DFT results

Within r²SCAN, BiPb in R-3m is found to have a cell volume V (hexagonal axes, Z = 3) of 203.6 Å³ and a volume per atom of 33.94 Å³.
Within r²SCAN, Nb9Ga4C8 in R-3m is found to have a cell volume V (hexagonal axes) of 817.1 Å³, a number of atoms in the cell of 63 and a volume per atom of 12.97 Å³.
InGa3B2P6 in P3m1 was studied in PET-OMAD-S (machine-learned potential), where its cell volume V (12 atoms) equals 213.6 Å³ and its volume per atom equals 17.80 Å³.
Within PBEsol, beryllium oxide in P63/m is found to have a cell volume V of 97.54 Å³ and a number of formula units Z of 6.
Within PBE, LuAu2In in Fm-3m is found to have a cell volume V (Z = 4) of 333.4 Å³.
Cl6CuK2P in Fm-3m was studied in rev-vdW-DF2, where its cell volume V (Z = 4) equals 945.0 Å³.
Within HSEsol, Br2Cl9Cs4ISb2 in P4/mmm is found to have a cell volume V (36 atoms) of 1206 Å³.
Within r²SCAN, Al2As3Ga2P in Cmm2 is found to have a cell volume V of 354.8 Å³, a number of formula units Z of 2 and a volume per atom of 22.17 Å³.